Within r2SCAN, harmonic, at constant volume, B2NdRu2 [Fddd, No. 70] is found to have a harmonic phonon specific heat C_ph at 298 K using the r2SCAN functional of 101.0 J/(mol K).
VGa [Cmmm] was studied in PBEsol (remark: doubtful: it relaxed to a cell whose proportions differ from the given one's by over 8%), where its lowest zone-center optical phonon frequency (negative if imaginary) equals 181.9 cm-1, its isotropically averaged linear thermal expansion coefficient (TEC) at 300 K equals 10.85 10⁻⁶/K, its Grüneisen parameter at 300 K equals 1.862, its constant-pressure heat capacity (Cp) at 300 K equals 47.90 J/(mol K) and its entropy at 298.15 K equals 58.84 J/(mol K).
Au6CuZn5 [Cmmm, No. 65] was studied in r2SCAN, where its energy above hull (E_hull) equals 5 meV/atom, its cohesive energy of the solid equals 2.85 eV atom⁻¹, its density of states at the Fermi level equals 0.23 per eV per atom, its band-structure Sommerfeld coefficient γ_band equals 6.6 mJ/(mol K²), its crystal density equals 14.12 g/cm³ and its E_form (SOC) equals -0.208 eV atom⁻¹.
CoOCl2 [Immm] was studied in r2SCAN+U+rVV10, where its energy above hull (E_hull) equals 292 meV/atom, its density of states at the Fermi level equals 0.66 per eV per atom, its band-structure Sommerfeld coefficient γ_band equals 6.16 mJ/(mol K²) and its crystal density equals 3.46 g/cm³.
Within PET-OMAD-S (machine-learned potential), ordered AlP0.25As0.75 [Pm, No. 6] is found to have a lowest zone-center optical phonon frequency (negative if imaginary) of 62.74 cm-1, an isotropically averaged linear thermal expansion coefficient (TEC) at 300 K of 3.901 10⁻⁶/K, a Grüneisen parameter at 300 K of 0.511, a constant-pressure heat capacity (Cp) at 300 K of 43.72 J/(mol K) and an entropy at 298.15 K of 52.70 J/(mol K).
AlAu4Ca2Si3 [P-4m2, No. 115] was studied in r2SCAN, where its energy above hull (E_hull) equals 11 meV/atom, its cohesive energy of the solid equals 4.10 eV atom⁻¹, its density of states at the Fermi level equals 0.34 per eV per atom, its band-structure Sommerfeld coefficient γ_band equals 8.1 mJ/(mol K²), its crystal density equals 8.54 g/cm³ and its E_form (SOC) equals -0.590 eV atom⁻¹.
InAlSb2 [I-42d] was studied in r2SCAN+rVV10, where its isochoric molar heat capacity at 50 K equals 38.0 J/(mol K), its isochoric molar heat capacity at 100 K equals 65.6 J/(mol K), its isochoric molar heat capacity at 200 K equals 87.2 J/(mol K), its isochoric molar heat capacity at 298 K equals 93.6 J/(mol K), its isochoric molar heat capacity at 600 K equals 98.0 J/(mol K) and its isochoric molar heat capacity at 1000 K equals 99.2 J/(mol K).
Within r2SCAN, harmonic, at constant volume, Ba2O6SbSc [Fm-3m, No. 225] is found to have a harmonic phonon specific heat C_ph at 298 K using the r2SCAN functional of 202 J/(mol K).